Calculated properties

At the r²SCAN+rVV10 level, NbOF (P63mc) shows a shear modulus G of 54 GPa and an elastic modulus of 135 GPa.

At the r2SCAN level, Y2In2GaN5 (R-3m) (remark: without LO-TO splitting) shows a highest phonon wavenumber at q = 0 (without LO–TO splitting) of 599 cm-1.

At the mBJ level, ScAlN2 (R-3m) (at 2.5 gigapascals) shows a calculated band-gap energy of 1.72 eV.

According to r²SCAN+rVV10, C10H11Cl4GaN2 (Cmc21) has a number of 4p electrons per gallium atom in filled states of 0.9, a centre of gravity of the occupied Ga 4p states with respect to the top of the valence band of -2.74 eV, a number of 2p electrons per carbon atom in filled states of 2.9, a centre of gravity of the occupied C 2p states with respect to the top of the valence band of -4.36 eV, a number of 3p electrons per chlorine atom in filled states of 5.5 and a centre of gravity of the occupied Cl 3p states with respect to the top of the valence band of -1.55 eV.

According to r2SCAN, Ca6Ag2Au (Immm) has a PDOS(EF) of calcium 3d orbitals per eV per atom of Ca of 0.71, a PDOS(EF) of silver 4d orbitals per eV per atom of Ag of 0.026 and a PDOS(EF) of gold 5d orbitals per eV per atom of Au of 0.038.

At the r2SCAN level, BaCu2Al3 (Cmcm) shows a mean Bader basin volume V_Bader of Ba of 26.2 Å3, a mean Bader basin volume V_Bader of Cu of 20.8 Å3 and a mean Bader basin volume V_Bader of Al of 15.5 Å3.

According to HSE12, TiRuCN (P-3m1) has a near-Fermi-level density of states (DOS, window half-width ≈ 0.2 eV) of 0.420 states/eV per atom.

According to r²SCAN+rVV10 with HSE06 band edges, As on S's site in InS (R3m) (site 3a at 0 0 0.5, in the growth that favours it most) has a midgap formation energy of 0.97 eV.

According to r²SCAN+U, Nb3MoO8 (Cm) has a largest magnetic moment from the spin density integrated over an atomic sphere of 1.60 μB.

According to LDA (VWN), YGaO3 (Pm-3m) has a hole eff. mass (directional harmonic avg.) of 0.877 m_e.

According to PBEsol, RbAg2SbS4 (P3221) has a calculated band-gap energy of 0.51 eV.

According to r2SCAN, Hf2BN (Cmcm) has a maximum zone-center phonon frequency without the nonanalytic correction of 689 cm-1, a differential Raman cross-section per unit volume of the most intense peak between 700 and 1400 cm⁻¹ of 0.0 10⁻⁹ per cm and steradian and a total Raman scattering efficiency in the 700–1400 cm⁻¹ range (excluding LO modes) of 0.0 10⁻⁹ per cm and steradian.